Simulation summary

| formula | symmetry | case | theory | remark | result |
|---|---|---|---|---|---|
| PdCuSb4 | #14 | - | r2SCAN | - | unscreened plasma frequency 4.31 eV; square root of the mean-square Fermi velocity 5.73 ×10⁵ m/s; ρ0 × λ 16.2 ×10⁻¹⁶ Ω m²; plasma frequency along the direction where it is lowest 4.15 eV; highest plasma frequency ωp in any direction 4.40 eV; resistivity–mean free path product along the best axis 15.4 ×10⁻¹⁶ Ω m² |
| YW2B6 | P6/mmm | - | r2SCAN | - | near-Fermi-level density of states (DOS, window half-width ≈ 0.2 eV) 0.420 states/eV per atom |
| Co2ZnSn4 | #166 | - | PBEsol | without LO-TO splitting | ω_max(Γ) 225 1/cm |
| La3Rh2AgIn3 | #189 | - | r2SCAN | - | width of the hyperbolic region 0.00 eV; average imaginary part of the interband relative permittivity (800–2500 nm) 32 |
| iron diantimonide | #140 | in the unit cell of FeBi2 | HISS | - | net magnetization 1.1 μB/atom |
| IrCo5Ni4 | #156 | - | TM | doubtful: it includes the strain energy of another functional's geometry | heat of formation 0.1 eV/atom |
| Hg4SiGe3 | #160 | - | HSE06 | - | heat of formation 0.3 eV/atom |
| Tl2HgSnSe4 | #121 | - | r²SCAN with spin–orbit coupling | The undoped crystal's own electrons and holes change the coefficient by 10 μV/K or more up to 10¹⁹ per cm³ at 900 K, and the second set's often at heavier doping and lower temperature too. Those values hang on the gap, and on giving electrons and holes the same relaxation time. r2SCAN usually makes a gap too narrow. HSE06 gives these bands a gap of 0.91 eV | thermopower S (undoped, T = 600 K) -139 μV/K; thermopower S (undoped, T = 900 K) -138 μV/K |
| Y4Ni2InSi4 | #12 | - | r2SCAN | - | In 5p orbital occupancy per atom 2.1; centroid of the occupied In 5p PDOS (EF = 0) -2.79 eV; Si 3p orbital occupancy per atom 3.0; centroid of the occupied Si 3p PDOS (EF = 0) -2.94 eV |
| Sr3AsClBr2 | #123 | - | TM | - | heat of formation -2.0 eV/atom |
| SrVZnF6(11-20) | #149 | 10.8 Å thick layer | vdW-DF-cx | - | calculated E_gap 0.6 eV |
| Sr5Ca5Bi6 | #38 | - | r²SCAN+rVV10 | - | Bi 6s orbital occupancy per atom 1.8; centroid of the occupied Bi 6s PDOS (EF = 0) -10.92 eV; Bi 6p orbital occupancy per atom 4.9; centroid of the occupied Bi 6p PDOS (EF = 0) -2.39 eV |
| palladium(II) iodate | #61 | geometry: r2SCAN-rVV10 | PBEsol-1/2 | - | calculated E_gap 1.4 eV |
| Y3InO6 | R-3 | (14-50) surface, ending in O over YO, from the bulk band edges | HSE06 | - | VBM depth below vacuum 5.9 eV |
| Pb2CuUSe5 | #36 | - | r²SCAN+rVV10 | - | Cu–Se nearest-neighbor distance 2.40 angstrom; U–Se nearest-neighbor distance 2.72 angstrom; Pb–Se nearest-neighbor distance 2.87 angstrom |
| Nb6WMo5 | #71 | - | r2SCAN | - | V/N 17 Å3/atom |
| PbVO3Cl | #62 | - | r²SCAN+rVV10 | - | C11 77.8 GPa; C12 18.9 GPa; C13 25.3 GPa; C22 168 GPa; C23 22.7 GPa; C33 85.6 GPa |
| TlCrF4 | #15 | - | r²SCAN+U | - | F 2p orbital occupancy per atom 5.6; F 2p-band center vs. VBM (occupied states) -3.73 eV |
| Sr4MgIn2 | #166 | - | r2SCAN | - | Im ε_inter at ħω = 0.5 eV 46; Im ε_inter at ħω = 0.75 eV 32; Im ε_inter at ħω = 1 eV 17; Im ε_inter at ħω = 1.25 eV 15; Im ε_inter at ħω = 1.5 eV 21; Im ε_inter at ħω = 2 eV 14 |
| Mg2InBi | #11 | - | r²SCAN+rVV10 | - | abs. cross section per particle volume (small sphere in water, 400–700 nm) 9.1 μm²/μm³; abs. cross section per particle volume (small sphere in water, 700–1350 nm) 3.6 μm²/μm³ |
| Mg2Al2B6O | #166 | - | r2SCAN | - | net magnetization 0.0 μB/atom |
| Sc2CuGa3 | Pmm2 | - | r2SCAN | - | V/N 17 Å3/atom |
| LaGaO3 (001) on a rhombohedral LaAlO3 (10-14) substrate | - | - | r²SCAN+rVV10 | - | ideal work of separation (W_sep) 3.56 J/m^2; minimum interfacial distance 1.89 angstrom; interfacial dipole 0.194 eV |
| Sr3PdP4 | #71 | - | r2SCAN | - | unscreened Drude ħω_p 1.57 eV; smallest principal Drude plasma energy ħω_p 0.83 eV; lowest plasmon excitation energy 13.54 eV; fraction of incident sunlight absorbed by an opaque specimen 67 %; visible light transmittance of a 10 nm film 54 %; width of the hyperbolic region 0.01 eV |